Computed values

Formula, Space group, Method, Result
Cr1 Ge1 Se4, C2/m, r²SCAN+rVV10, field gradient Vzz (Cr) -1.76 ×10²¹ V/m²; field gradient's asymmetry (Cr) 0.90; quadrupole coupling size (Cr) 6.37 MHz; highest NQR line (Cr) 3.59 MHz; field gradient Vzz (Ge) 0.50 ×10²¹ V/m²; field gradient's asymmetry (Ge) 0.16
Ga2 La1 Pd1 Pt2, Cmmm, r2SCAN, volume 18.3 Å³/atom
Ca1 F8 Sr3, I4/mmm, r2SCAN, lowest optical phonon at the zone centre (negative if imaginary) 129.6 cm⁻¹
Ag2 Hf1 Te4 Tl2, C2/m, r²SCAN+rVV10 shifted to the HSE06 gap, refractive index at long wavelengths 3.65; electronic permittivity 13.3; refractive index at 589 nm 4.50; birefringence at long wavelengths 0.427; birefringence at 589 nm 0.755; onset of direct absorption at 1 per μm 0.71 eV